DFT results

| Crystal | Theory | Remark | Binding energy [meV/Å²] | Spacing [Å] | Interface dipole [eV] |
|---|---|---|---|---|---|
| Mo0.25W0.75S2/hafnium diselenide heterobilayer | r²SCAN+rVV10 | - | 15.62 | 3.436 | -0.024 |
| HfSe3 on In2Se3-tet | r²SCAN+rVV10 | - | 14.1 | 3.54 | -0.0192 |
| platinum ditelluride/PtTeSe heterobilayer | r²SCAN+rVV10 | unreliable, as it has next to no gap | 15.78 | 3.421 | -0.338 |